[r²SCAN] N-melilite (Y2Si3O3N4): mean on site force constant (Y) = 183 N/m, mean on site force constant (Si) = 645 N/m, mean on site force constant (O) = 288 N/m, mean on site force constant (N) = 387 N/m